InLiO in #123
functional: MACE-MPA-0 (machine-learned potential)
conventional cell volume (Z = 1): 40.77 Å³
volume per atom: 13.59 Å³

Ca2IrRhGa in #5
functional: r2SCAN+D3(BJ)-ATM
conventional cell volume: 200.8 Å³
number of atoms in the cell: 10

Rb2NaCoO4 in #121
functional: DFT-PBE
conventional cell volume: 325.0 Å³
number of formula units Z: 2
volume per atom: 20.31 Å³

TlAsOF4 in #14
functional: DFT-r2SCAN
conventional cell volume (28 atoms): 436.2 Å³

BaSrCuO3 in Imm2
functional: DFT (LDA)
conventional cell volume: 181.0 Å³
number of atoms in the cell: 12

Mn3PtN antiperovskite
functional: MACE-MPA-0 (machine-learned potential)
remark: not the ground state
conventional cell volume: 59.55 Å³
number of atoms in the cell: 5

BaCoNi3O8 in #166
functional: CHGNet 0.3.0 (machine-learned potential)
conventional cell volume (hexagonal axes): 527.0 Å³
number of formula units Z: 3

NiZn in #166
functional: vdW-DF-cx
conventional cell volume (hexagonal axes): 70.91 Å³
number of formula units Z: 3

Ba2MgIn2As4 in #12
functional: r2SCAN+rVV10
conventional cell volume (Z = 2): 495.4 Å³

ordered In0.5Ga0.5As0.5Sb0.5 in #156
functional: DFT-PBE
conventional cell volume: 119.3 Å³
number of atoms in the cell: 4

AlGeSe in #166
functional: rev-vdW-DF2
conventional cell volume (hexagonal axes): 442.5 Å³
number of atoms in the cell: 18

AgSb in #225
functional: LAK
conventional cell volume (Z = 4): 208.7 Å³

CSi5 in #119
functional: PET-OMat-S (machine-learned potential)
conventional cell volume: 199.8 Å³
number of atoms in the cell: 12
volume per atom: 16.65 Å³

Sc2AlRuO6 in #146
functional: SevenNet-0 (machine-learned potential)
conventional cell volume (hexagonal axes): 322.8 Å³
number of formula units Z: 3

InGa2As3 in Cmc21
functional: PET-OMAD-S (machine-learned potential)
conventional cell volume (Z = 4): 587.6 Å³

La8Ga2Ti2O19 in #6
functional: DFT-r2SCAN
conventional cell volume (Z = 1): 494.4 Å³
volume per atom: 15.95 Å³